Au6LuSb8Sc5 [I-4, tetragonal] by r2SCAN+rVV10 -> unit cell volume (Z = 2) 889.6 Å³
perovskite EuH3Pd by r²SCAN -> unit cell volume (Z = 1) 54.40 Å³
mercury dihydride [P4_2/mnm, tetragonal] by PET-MAD-S 1.6 (machine-learned potential) -> unit cell volume 93.70 Å³, number of formula units Z 2
RhAsSe [P213] by r2SCAN+D3(BJ)+SOC -> unit cell volume (12 atoms) 209.5 Å³
AlMnPb [I4mm, tetragonal] by HSE06 (remark: doubtful: it relaxed to a cell whose proportions differ from the given one's by over 8%) -> cell volume V 128.4 Å³, number of formula units Z 2
Cd3SSeTe [Cm, monoclinic] by r²SCAN -> volume of the conventional unit cell 710.4 Å³, number of formula units Z 4
AlGa2NSb2 [I-4m2, tetragonal] by OFR2 -> unit cell volume (Z = 2) 238.4 Å³
Hg4S3Se [I4/mmm, tetragonal] by AM05 -> volume of the conventional unit cell 338.6 Å³, number of atoms in the cell 16
NaO6Te2 [C2/m, monoclinic] by PBEsol -> cell volume (Z = 4) 561.2 Å³
Ag2GeHgS4 [I-4, tetragonal] by r²SCAN -> cell volume V (16 atoms) 371.4 Å³
NiPt2Ta [Pmmn, orthorhombic] by r²SCAN -> unit cell volume 115.8 Å³, number of atoms in the cell 8
U4Co3PtSn2 [Amm2] by SevenNet-0 (machine-learned potential) -> volume of the unit cell (20 atoms) 386.0 Å³
CdO3Zn2 [Cm, monoclinic] by RPBE -> unit cell volume 341.9 Å³, number of atoms in the cell 24
PrYS3 [R32] by r²SCAN -> conventional cell volume (hexagonal axes, Z = 6) 814.2 Å³, volume per atom 27.14 Å³
AgSeTe2 [I4/mmm, tetragonal] by PBE -> cell volume V (8 atoms) 209.7 Å³, volume per atom 26.22 Å³
CaNiO3 [Pm-3m, cubic] by HSE06 (remark: doubtful) -> unit cell volume (Z = 1) 51.19 Å³
BaCuIO2 [Cmcm, orthorhombic] by HSE06 -> volume of the conventional unit cell 481.2 Å³, number of atoms in the cell 20
AcNaPb2Se4 [I-4m2, tetragonal] by SevenNet-l3i5 (machine-learned potential) -> unit-cell volume (16 atoms) 481.9 Å³
Ba2F6Mn [P-3m1, trigonal] by r2SCAN+U -> unit-cell volume 135.6 Å³, number of formula units Z 1
CdI2-type vanadium(II) chloride by PBE+D3(BJ) (remark: not the ground state) -> cell volume V (3 atoms) 63.17 Å³
Ag4AlSr5 [P4/mmm, tetragonal] by PBEsol -> conventional cell volume 287.0 Å³, number of atoms in the cell 10
Li2HgSiSe2Te2 [Fmm2] by PBEsol -> volume of the unit cell (32 atoms) 847.4 Å³, volume per atom 26.48 Å³
S2Sc3 [R-3m, rhombohedral] by SevenNet-l3i5 (machine-learned potential) -> conventional cell volume (hexagonal axes) 290.5 Å³, number of formula units Z 3
Dy2O13Te5 [P-1, triclinic] by r2SCAN+rVV10 -> unit cell volume (40 atoms) 600.8 Å³